With r²SCAN with HSE06 band edges, we obtain for V_{Na} in AgF₅Na₄ (No. 71) (site 4i at 0 0 0.4, in the growth that favours it most) (remark: further charges may be stable; Its formation energy is below zero at every Fermi level, so either the crystal takes up this defect in bulk, or a competing phase that would limit it isn't listed) an E_form (EF at midgap) of -0.74 eV. Calculations on P_{As} in As₂Ga₂Sr (No. 10) (site 2n at 0.24 0.5 0.02, in the growth that favours it most) with r²SCAN with HSE06 band edges yield an E_form (EF at midgap) of 0.01 eV. With r²SCAN with HSE06 band edges, we obtain for vanadium replacing tin in kesterite-type copper zinc tin sulfide (in the growth that favours it most) an E_form (EF at midgap) of 1.09 eV. With r²SCAN with HSE06 band edges, we obtain for Sr on Ag's site in Ag2ZnSnS4 (I-4) (site 2c at 0 0.5 0.25, in the growth that favours it most) an E_form (EF at midgap) of 0.87 eV. Calculations on V_{Zr} in O₂₄Ti₇Zr₅ (No. 7) (site 2a at 0.78 0.25 0.72, in the growth that favours it most) with r²SCAN with HSE06 band edges yield an E_form (EF at midgap) of 3.25 eV.